Ba2CrN3 (space group Cmcm, orthorhombic) by HSE06 => calculated bandgap 0.73 eV